Compound	Space group	Functional	Total spin moment [μB per formula unit]
GaGe2As	R3m	r²SCAN+rVV10	0.00